DFT results

According to r2SCAN+U, a (10-10) slab of AlFeIn2O6 in P-6m2 has a surface energy of 1.2 J/m².
According to r²SCAN, the (102) surface of BaAgSF in P4/nmm (ending in AgF over BaS) has a surface energy of 0.5 J/m².
According to r²SCAN, a (11-20) slab of Al6Cu3Y2Zn8 in R-3m has a surface energy of 1.2 J/m².
At the r²SCAN level, the (10-2) surface of NaVO2(SeO4)·H2O in P21/c shows a surface energy of 0.2 J/m².
At the r2SCAN+rVV10 level, a (001) slab of La2Pd2Pt in Immm (film thickness 12.1 Å) shows a surface energy of 1.6 J/m².
At the r²SCAN level, a (101) slab of GaHfRh2 in I4/mmm shows a surface energy of 2.3 J/m².
In the lab, Au (fcc, Fm-3m) shows a mean surface energy of 1.4 J/m². At the r²SCAN level, a (10-11) slab of Au in Fm-3m (film thickness 12.1 Å) shows a surface energy of 0.9 J/m².
According to r2SCAN+U, a (100) slab of O4TiV2 in Fd-3m has a surface energy of 1.8 J/m².
At the r²SCAN level, the (301) surface of CaY2O4 in I-42d shows a surface energy of 1.4 J/m².
At the optB88-vdW level, a (001) slab of AgSe2Y in P212121 (film thickness 20.4 Å) (remark: doubtful: it includes the strain energy of another functional's geometry) shows a surface energy of 0.6 J/m².
According to r²SCAN, the (11-24) surface of BaCaAu4 in P6/mmm has a surface energy of 0.7 J/m².
According to r²SCAN, a (010) slab of O6PbTi2 in C2/m (top layer O6PbTi2, then O6PbTi2) has a surface energy of 1.0 J/m².